{"compound": "NdOF", "space_group": "P4/nmm", "method": "r2SCAN meta-GGA", "unit-cell volume [Å³]": 78.62, "number of atoms in the cell": 6}
{"compound": "GeTiO4", "space_group": "P63mc", "method": "r2SCAN meta-GGA", "conventional cell volume (Z = 2) [Å³]": 270.5}
{"compound": "CaRh2P2", "space_group": "I4/mmm", "method": "DFT (PBEsol)", "unit cell volume (Z = 2) [Å³]": 153.0}
{"compound": "GaVO4", "space_group": "P3_121", "method": "r2SCAN meta-GGA", "cell volume V (Z = 3) [Å³]": 278.5}
{"compound": "V2WNi", "space_group": "P4/mmm", "method": "r2SCAN+rVV10", "unit cell volume (4 atoms) [Å³]": 52.48}
{"compound": "Sr2Ni3ZnGe4", "space_group": "P-4m2", "method": "HSE12", "volume of the conventional unit cell (Z = 1) [Å³]": 177.7, "volume per atom [Å³]": 17.77}
{"compound": "TaNi3AlGa", "space_group": "Pmma", "method": "r2SCAN meta-GGA", "unit-cell volume (Z = 2) [Å³]": 150.4}
{"compound": "AgAu2InBi2", "space_group": "P-4m2", "method": "r2SCAN meta-GGA", "conventional cell volume (Z = 1) [Å³]": 152.3}
{"compound": "Si5C3Ge2", "space_group": "P3m1", "method": "DFT (PBEsol)", "cell volume V [Å³]": 135.8, "number of atoms in the cell": 10}
{"compound": "RbGaTe2", "space_group": "I-42d", "method": "HSE06+D3", "unit cell volume [Å³]": 555.4, "number of atoms in the cell": 16}
{"compound": "MgCdSTe", "space_group": "Pmc2_1", "method": "HSE06 hybrid DFT", "conventional cell volume [Å³]": 231.1, "number of formula units Z": 2}
{"compound": "Ga4Br7", "space_group": "R-3m", "method": "PET-OMAD-S (machine-learned potential)", "volume of the unit cell (hexagonal axes) [Å³]": 2008, "number of atoms in the cell": 66}
{"compound": "Sc(OH)2Br", "space_group": "C2/c", "method": "r2SCAN+rVV10", "cell volume V [Å³]": 704.2, "number of atoms in the cell": 48}
{"compound": "SnGeSi6", "space_group": "Cm", "method": "GFN1-xTB (tight binding)", "unit cell volume [Å³]": 372.7, "number of formula units Z": 2}
{"compound": "Gd14Pb3P12", "space_group": "R3", "method": "PBE+U", "unit cell volume (hexagonal axes) [Å³]": 2118, "number of atoms in the cell": 87}
{"compound": "NiB", "space_group": "Pnma", "method": "DFT-LDA", "volume of the unit cell (Z = 4) [Å³]": 61.20, "volume per atom [Å³]": 7.650}
{"compound": "V2Mo2C3", "space_group": "C2/m", "method": "r2SCAN meta-GGA", "unit cell volume [Å³]": 148.0, "number of formula units Z": 2}
{"compound": "Mg2CrNO6", "space_group": "Cmcm", "method": "PBE+U", "volume of the unit cell (Z = 4) [Å³]": 462.0}
{"compound": "2H-WTe2", "space_group": "P63/mmc", "method": "rev-vdW-DF2", "conventional cell volume [Å³]": 154.0, "number of formula units Z": 2}
{"compound": "BaCa6Mg3Sn2Si6O24", "space_group": "P-3", "method": "r2SCAN+rVV10", "unit cell volume (Z = 1) [Å³]": 509.9, "volume per atom [Å³]": 12.14}
{"compound": "K8Ba4Y4Se11SI3Br", "space_group": "Pm", "method": "r2SCAN meta-GGA", "cell volume (32 atoms) [Å³]": 1081}
{"compound": "HfTa6Mo5", "space_group": "Immm", "method": "r2SCAN meta-GGA", "unit cell volume [Å³]": 411.4, "number of formula units Z": 2}
{"compound": "Hg4Te3S", "space_group": "P-43m", "method": "Stillinger-Weber (force field)", "volume of the unit cell [Å³]": 250.8, "number of formula units Z": 1}
{"compound": "HfSi3C2Ge2", "space_group": "P-4m2", "method": "SevenNet-l3i5 (machine-learned potential)", "unit cell volume [Å³]": 125.3, "number of atoms in the cell": 8}